compound & space group & functional & result \\
\hline
Au1 Sb1 Sn1 & R3 & GGA-PBEsol & N(E) within ~0.4 eV of EF 0.442 states/eV per atom \\
Br6 Cr1 Rb3 & R-3c & r²SCAN+U+rVV10 & VB effective density of states at 300 K 4.1e+20 cm^-3; splitting between the top valence band and the next same-spin band 0.00 eV; splitting between the highest spin-up and highest spin-down valence states 0.00 eV \\
Cu1 Hf1 In1 Mg1 & P4mm & r²SCAN & inverse volume compressibility 73.4 GPa \\
Ag1 Mg5 Zn2 & I4/mcm & r²SCAN & mean Bader atomic volume of magnesium 8.2 Å3; mean Bader atomic volume of silver 46.7 Å3; mean Bader atomic volume of zinc 33.9 Å3 \\